When Heusler ScCu₂Al (spin-orbit: if heavy) is calculated with DFT (r2SCAN), the r2SCAN square-wire resistivity ρ (w = 8 nm, T = 300 K, any SOC correction included) is 22.2 μΩ·cm.
We ran DFT (r2SCAN) on V₂NiGe (space group P2₁/m, monoclinic) and found that its ρλ along the worst axis is 38.8 ×10⁻¹⁶ Ω m².
We ran DFT (r2SCAN) on lanthanum arsenate (LaAsO₄) (space group I4₁/amd, tetragonal) and found that its magnetization M is 0.00 Bohr magnetons per atom.
When RbP₄N₇ (space group Pnma, orthorhombic) is calculated with DFT (r2SCAN), the rms displacement of N along the a axis at 298 K is 0.076 angstrom, the √⟨u_b²⟩ of N at 298 K is 0.071 angstrom and the rms vibrational amplitude of nitrogen in the c direction at 298 K is 0.072 angstrom.
We ran r²SCAN+U on MgNb2V2O8 (space group C2) and found that its elastic stiffness C11 is 211 GPa, its elastic stiffness C12 is 58.7 GPa, its elastic stiffness C13 is 79.1 GPa, its elastic stiffness C22 is 84.9 GPa, its elastic stiffness C23 is 81.2 GPa and its elastic stiffness C33 is 259 GPa.
When the (0001) surface of TlAsO3 (space group R-3) is calculated with HSE06, as a correction to r²SCAN+rVV10, the surface IP (HSE06) is 5.34 eV and the surface electron affinity χ calculated with HSE06 is 1.94 eV.
We ran hybrid DFT (HSE06) on 2H-aluminum nitride and found that its calculated band gap Eg is 5.60 eV. In experiments on AlN (P63mc), the band gap is 5.9 eV.
We ran r²SCAN+rVV10 on amorphous B47Al33Si20 oxide (remark: a learned potential made the glass) and found that its mass density ρm is 2.27 g/cm³.
We ran rev-vdW-DF2 on SrCaNBr (space group P3̄m1, trigonal) and found that its volume is 22.2 Å3/atom.
When an Au antisite on the Sc site in Au₃ScO₆ (space group P1̄, triclinic) is calculated with r²SCAN with HSE06 band edges, the number of unpaired electrons (q = +1) is 1, the number of unpaired electrons (q = -1) is 1 and the number of unpaired electrons (q = -2) is 0.00.
We ran DFT (r2SCAN) on Rh₂PtGa₂ (space group P3̄m1, trigonal) and found that its average Rh Bader charge is -0.35 e, its average Pt Bader charge is -0.75 e and its average Ga Bader charge is 0.73 e.
We ran r²SCAN with spin–orbit coupling on electrons in Ca4Hf4O11 (space group Pm) (remark: The undoped crystal's own electrons and holes change the coefficient by 10 μV/K or more up to 10¹⁸ per cm³ at 900 K, and the second set's often at heavier doping and lower temperature too. Those values hang on the gap, and on giving electrons and holes the same relaxation time. r2SCAN usually makes a gap too narrow. HSE06 gives these bands a gap of 1.52 eV) and found that its thermoelectric power (TEP) at 300 K with doping of 1e+18 per cubic centimetre is -505 μV/K, its thermoelectric power (TEP) at 300 K with doping of 1e+19 per cubic centimetre is -310 μV/K, its thermoelectric power (TEP) at 300 K with doping of 1e+20 per cubic centimetre is -134 μV/K and its thermoelectric power (TEP) at 300 K with doping of 1e+21 per cubic centimetre is -47 μV/K.
When a Cd antisite on the S site in CdBeS₂ (space group Pna2₁, orthorhombic) (site 4a at 0.05 0.6 0.66, in the growth that favours it most) is calculated with r²SCAN with HSE06 band edges (remark: further charges may be stable), the defect formation enthalpy with the Fermi energy at midgap is 2.53 eV.
We ran r²SCAN+rVV10 on K₃P₂ (space group C2/c, monoclinic) and found that its magnetization M is 0.20 Bohr magnetons per atom.
When Y3Ni4In2 (space group C2/m) is calculated with DFT (r2SCAN), the Y 4d electron count per atom (filled states) is 2.1, the occupied Y 4d band centre relative to EF is -2.17 eV, the Ni 3d electron count per atom (filled states) is 8.9, the occupied Ni 3d band centre relative to EF is -1.80 eV, the In 5s electron count per atom (filled states) is 1.2 and the occupied In 5s band centre relative to EF is -6.39 eV.
We ran hybrid DFT (HSE06) on the random-alloy phase of CaSrO (36.9% Ca) (space group Fm3̄m, cubic) and found that its calculated band gap Eg is 4.93 eV.
When cubic perovskite TlMnCl3 (space group Pm-3m) is calculated with N12, the maximum site-projected spin moment is 4.279 μB. Measurements on TlMnCl3 (phase not stated) find an ordered moment of 4.7 μB (for Mn, 4.2 K, neutron diffraction).
When the (1-22) surface of MnFe4Ga (space group P-1) is calculated with DFT (r2SCAN), the vacuum work function is 4.62 eV.
When Hf₂ON₂ (space group P1, triclinic) is calculated with DFT (r2SCAN), the convex hull distance ΔE_hull is 1 meV per atom, the E_coh is 7.49 eV atom⁻¹, the crystallographic density Dx is 10.49 g/cm³ and the E_form (SOC) is -2.462 eV atom⁻¹.
We ran hybrid DFT (HSE06) on S-site F in BaAl₄S₇ (space group Pmn2₁, orthorhombic) (site 2a at 0 0.86 0.52) and found that its (-1/+1) transition level above the valence band is 3.10 eV and its (-1/+1) transition level below the conduction band is 1.05 eV.
When a neutral Mo vacancy in ZrTiMoPd (space group F4̄3m, cubic) (32-atom cell, from the pure elements) is calculated with rev-vdW-DF2 (remark: doubtful: it includes the strain energy of another functional's geometry), the formation energy E_f is 1.10 eV.
When CaLaPd₄ (space group F4̄3m, cubic) is calculated with DFT (r2SCAN), the intensity reflection coefficient at 450 nm is 46 %, the intensity reflection coefficient at 550 nm is 48 %, the intensity reflection coefficient at 633 nm is 63 % and the intensity reflection coefficient at 650 nm is 65 %.
We ran r²SCAN with HSE06 band edges on Sb-site Si in SbO₂F (space group Cc, monoclinic) (in equilibrium with the phases into which the crystal would decompose) and found that its defect formation enthalpy with the Fermi energy at midgap is 2.71 eV.
When LaMgPd₂Zn (space group I4̄m2, tetragonal) is calculated with DFT (r2SCAN), the modulus of rigidity is 19.2 GPa, the Young's modulus (Y) is 53.7 GPa, the Poisson coefficient is 0.39, the crystallographic density Dx is 7.24 g/cm³, the bulk modulus is 84.2 GPa and the universal anisotropy is 0.09.
We ran r²SCAN with HSE06 band edges on O-site N in K₂Zn(H₂P₂O₇)₂·2H₂O (space group P1̄, triclinic) (site 2i at 0.24 0.49 0.83, in the growth that favours it most) and found that its formation energy at the VBM for charge state +2 is 2.35 eV, its formation energy at the VBM for charge state 0 is 3.98 eV and its formation energy at the VBM for charge state -1 is 6.58 eV.
When ZrPtAl (space group P-62m) is calculated with DFT (r2SCAN), the ħω_p is 3.3 eV, the ⟨v_F²⟩^(1/2) is 0.35 ×10⁶ m/s, the logarithmic average phonon frequency ω_log is 13 meV, the coupling-weighted RMS phonon energy is 16 meV, the EPC constant λ × second moment of the phonon energy ⟨ω²⟩ is 150 meV² and the λ-weighted median phonon energy is 13 meV.
We ran r²SCAN+U shifted to the HSE06 gap on RbCo2F6 (space group C2/m) and found that its clamped-ion dielectric permittivity ε(∞) is 6.70, its index of refraction n for 589 nm light is 1.38, its long-wavelength birefringence is 2.388, its birefringence at 589 nm is 0.635 and its direct-transition absorption onset at α = 1 × 10⁴ cm⁻¹ is 0.56 eV.
When CsCeF₅(101̄) (space group P2₁/c, monoclinic) (outermost layer F (out of 3 F), subsurface F, a half-occupied layer of F, 2 F, F, CsCeF₃, Cs₂Ce₂F₂, CsCeF₃, F, 2 F and 3 F) is calculated with DFT (r2SCAN), the out-of-plane displacement of outer fluorine atoms (positive away from the slab centre) is 0.47 angstrom.
When the (010) surface of lithium indium telluride (LiInTe₂) (space group Pna2₁, orthorhombic) is calculated with DFT (r2SCAN), the surface energy is 0.30 J/m^2.
We ran DFT (r2SCAN) on CeRu₄Sn₆ (space group I4̄2m, tetragonal) and found that its size of the spin moment per cerium atom with spin-orbit interaction included is 0.68 μB.
We ran r²SCAN+U on CaCrF4 (space group I4/mcm) (at 300 K) and found that its third- to second-order force ratio F3/F2 in percent at classical thermal displacements is 20, its percentage contribution of four-phonon processes to the scattering of heat-carrying phonons is 10 and its tunnelling contribution as a percentage of thermal conductivity is 10.
When silicon monotelluride (SiTe) (space group C2, monoclinic) is calculated with r²SCAN+rVV10 and r²SCAN (remark: signs depend on the cell's orientation), the e34 coefficient is 0.03 C m⁻² and the e36 coefficient is 0.01 C m⁻².